crystal, symmetry, method, nearest-neighbour Ru–O distance [Å], nearest-neighbour Li–O distance [Å]
LiRu2O4, "Pnma, no. 62", r2SCAN, 1.93, 2.04